Compound	Space group	System	Functional	Remark	Result	observed
BaZnO<sub>2</sub>	P3<sub>1</sub>21	-	DFT (r2SCAN)	-	shear modulus of elasticity 36.4 GPa; Young's modulus of elasticity 96.5 GPa; Poisson's ratio 0.33; density 5.80 g/cm^3; inverse volume compressibility 92.9 GPa; universal elastic anisotropy (A<sub>U</sub>) 0.08	-
Rb<sub>2</sub>Ag<sub>2</sub>GeS<sub>4</sub>	C2/c	Ca<sub>Ag</sub> (site 1 of 2), substituted fraction x = 1/8	DFT (r2SCAN)	-	unit cell dimension a 7.708 angstrom; b lattice parameter 21.83 angstrom; c 6.427 angstrom; average distance from the impurity site to the 2 nearest atoms 2.691 angstrom; change in cell volume per atom 0.995 %	-
ordered SiSe<sub>1.5</sub>S<sub>0.5</sub>	Cm	-	r2SCAN and r2SCAN+rVV10	signs depend on the cell's orientation	Pockels tensor component r<sub>11</sub> (electronic part) 0.51 pm/V; Pockels tensor component r<sub>51</sub> (electronic part) 0.03 pm/V; Pockels tensor component r<sub>53</sub> (electronic part) 0.00 pm/V; Pockels tensor component r<sub>13</sub> (electronic part) 0.03 pm/V; Pockels tensor component r<sub>62</sub> (electronic part) 0.00 pm/V; Pockels tensor component r<sub>42</sub> (electronic part) 0.01 pm/V	-
PtAu<sub>2</sub>Ga<sub>6</sub>	Immm	-	DFT (r2SCAN)	-	computed bandgap 0.0 eV	-
langasite-type Ba<sub>3</sub>Ga<sub>3</sub>NbSi<sub>2</sub>O<sub>14</sub>	-	hole transport	r2SCAN + spin-orbit coupling	The holes are so heavy that they may hop rather than move in bands, which the calculation assumes	thermopower S with 1e+18 carriers/cm³ at 300 K 709 μV/K; thermopower S with 1e+19 carriers/cm³ at 300 K 511 μV/K; thermopower S with 1e+20 carriers/cm³ at 300 K 313 μV/K; thermopower S with 1e+21 carriers/cm³ at 300 K 121 μV/K	-
Co<sub>2</sub>ScSbO<sub>6</sub>	R3	-	r2SCAN+U	-	magnitude of the spin contribution to the cobalt magnetic moment in the presence of SOC 2.57 μ_B	-
FeCoIr<sub>3</sub>	R3m	-	DFT (r2SCAN)	-	imaginary dielectric function ε<sub>2</sub> (interband only) at 3 eV 18; imaginary dielectric function ε<sub>2</sub> (interband only) at 5 eV 6.5	-
BaSn<sub>3</sub>O<sub>4</sub>	R3m	(11-20) surface plane	DFT (r2SCAN)	-	valence band maximum below the vacuum level 5.4 eV	-
Li<sub>2</sub>PbSiSe<sub>2</sub>S<sub>2</sub>	C2	-	DFT (r2SCAN)	-	magnitude of e²qQ/h at the S site 17.0 MHz; highest NQR transition frequency for S 8.96 MHz	-
Sr<sub>2</sub>NiPdGa<sub>4</sub>	Amm2	-	DFT (r2SCAN)	-	elastic stiffness C11 102 GPa; elastic stiffness C12 59.6 GPa; elastic stiffness C13 35.0 GPa; elastic stiffness C22 128 GPa; elastic stiffness C23 33.0 GPa; elastic stiffness C33 81.0 GPa	-
K<sub>2</sub>SrPbSn<sub>2</sub>O<sub>7</sub>	P3	-	DFT (r2SCAN)	doubtful	orientationally averaged effective hole mass (harmonic average) 5.738 m_0	-
Ta<sub>2</sub>AuAg	Pmma	-	DFT (r2SCAN)	-	ΔH<sub>f</sub> 0.1 eV per atom	-
Bi<sub>2</sub>Se<sub>3</sub>	R-3m	-	Boltzmann equation in r2SCAN+rVV10	-	off-diagonal share of the lattice thermal conductivity at 300 K from r2SCAN Boltzmann transport 7.00 %; max/min LTC anisotropy at 300 K (DFT-r2SCAN + BTE) 3.34; r2SCAN BTE phonon thermal conductivity κ<sub>ph</sub> in the direction of poorest heat conduction at 300 K 0.80 W/m-K; r2SCAN BTE mode-averaged phonon linewidth normalized by frequency at 300 K 3.60 %; average lattice thermal conductivity at 300 K (r2SCAN+rVV10) 2.04 W/m-K	thermal conductivity = 0.024 W/(cm K), or 2.4 W/(m K) (298 K, lattice part)
rutile SnO<sub>2</sub>	P4<sub>2</sub>/mnm	119Sn Mössbauer resonance	DFT (r2SCAN)	-	Sn isomer shift δ (vs. CaSnO<sub>3</sub> or SnO<sub>2</sub>) 0.04 mm/s; tin quadrupole splitting Δ -0.48 mm/s; Sn-site V<sub>zz</sub> 5.40 ×10²¹ V/m²; EFG asymmetry parameter η at the Sn site 0.72	-
NbFe<sub>2</sub>Pt<sub>9</sub>	P4/mmm	-	DFT (r2SCAN)	-	Nb-site V<sub>zz</sub> -0.12 ×10²¹ V/m²; magnitude of e²qQ/h at the Nb site 0.905 MHz; highest NQR transition frequency for Nb 0.147 MHz; Fe-site V<sub>zz</sub> 1.44 ×10²¹ V/m²	-
Sn3S4	P21	-	r2SCAN+rVV10	-	ΔH<sub>f</sub> -0.4 eV per atom	-
Ba<sub>2</sub>BiO<sub>4</sub>	C2	-	DFT (r2SCAN)	-	valence-band separation E<sub>v1</sub> − E<sub>v2</sub> 0.00 eV	-
AgZnPS<sub>2</sub>O<sub>2</sub>	C2	-	hybrid DFT (HSE06)	-	orientationally averaged effective hole mass (harmonic average) 0.953 m_0; energy of mixing ΔE<sub>mix</sub> (reference states: AgZnPO<sub>4</sub> and AgZnPS<sub>4</sub>, both in space group I-4) 11.71 meV/atom	-
BaSr8In2	C2/m	-	DFT (r2SCAN)	-	elastic stiffness C46 -0.3 GPa	-
TiFeRuIr	F-43m	-	r2SCAN + spin-orbit coupling	-	titanium orbital moment m<sub>orb</sub> for S ∥ a 0.010 μ_B; iron orbital moment m<sub>orb</sub> for S ∥ a 0.071 μ_B; ruthenium orbital moment m<sub>orb</sub> for S ∥ a 0.032 μ_B; iridium orbital moment m<sub>orb</sub> for S ∥ a 0.058 μ_B	-
CsAc(SeO<sub>3</sub>)<sub>2</sub>	C2/c	-	DFT (r2SCAN)	-	electron occupation of the 5p subshell per cesium atom 6.0; Cs 5p-band center vs. VBM (occupied states) -6.30 eV; electron occupation of the 6d subshell per actinium atom 1.0; Ac 6d-band center vs. VBM (occupied states) -3.06 eV; electron occupation of the 5f subshell per actinium atom 0.4; Ac 5f-band center vs. VBM (occupied states) -2.55 eV	-
Ta3W2CN4	P3m1	-	DFT-PBEsol	-	volume 10 Å³/atom	-
NaMgNiAtO6	P312	-	r2SCAN+U	-	Θ<sub>CW</sub> -4.3 K	-
Cs<sub>3</sub>(SeO<sub>4</sub>)<sub>2</sub>	C2	-	hybrid DFT (HSE06)	-	computed bandgap 2.2 eV	-